{"formula": "InNaO2", "sg": "No. 122", "xc": "PET-OMat-S (machine-learned potential)", "remark": "doubtful: it relaxed to a cell whose proportions differ from the given one's by over 8%", "volume [Å³/atom]": 16.5}